formula, symmetry, system, method, remark, result
La2MgGeO6, R-3, Sb on Ge's site, r²SCAN with HSE06 band edges, -, unpaired-electron count n_unp at a net charge of +1 0.00; unpaired-electron count n_unp at a net charge of 0 1
Al4GeO8, "C2/m, #12", "point defect Si(Al), site 4i at 0.46 0 0.29", r²SCAN with HSE06 band edges, further charges may be stable, unpaired-electron count n_unp at a net charge of +1 0.00; unpaired-electron count n_unp at a net charge of 0 1
vanadia, "Pnma, #62", "point defect Ce(V), site 4c at 0.07 0.25 0.11", r²SCAN+rVV10 with HSE06 band edges, -, unpaired-electron count n_unp at a net charge of +1 0.00; unpaired-electron count n_unp at a net charge of 0 1; unpaired-electron count n_unp at a net charge of -1 0.00
palladium thiophosphate, "P-3m1, #164", vanadium-on-Pd substitution, r²SCAN+rVV10 with HSE06 band edges, -, unpaired-electron count n_unp at a net charge of +1 2; unpaired-electron count n_unp at a net charge of 0 3; unpaired-electron count n_unp at a net charge of -1 4